Simulation summary

Crystal, Space group, Functional, Result
BiCdMgLi2Sb, Pmm2, r2SCAN meta-GGA, conventional cell volume 152.8 Å³; number of atoms in the cell 6
Cr2Ti3N5, C2/m, r2SCAN meta-GGA, volume of the conventional unit cell 184.8 Å³; number of atoms in the cell 20
γ-CuTi, P4/nmm, EAM (force field), volume of the conventional unit cell 59.39 Å³; number of atoms in the cell 4
AlInSrO4, I4mm, r2SCAN meta-GGA, cell volume V 164.9 Å³; number of formula units Z 2
Na2AuSb2, C2/m, r2SCAN+rVV10, cell volume V (20 atoms) 515.0 Å³
Nb4TaAs5, C2/m, DFT (PBEsol), unit cell volume 357.2 Å³; number of atoms in the cell 20
AlCo3S8, R-3, r2SCAN meta-GGA, "unit cell volume (hexagonal axes, Z = 3) 538.9 Å³; volume per atom 14.97 Å³"
Y2GaBN4, Pm, SevenNet-0 (machine-learned potential), unit cell volume (Z = 1) 97.76 Å³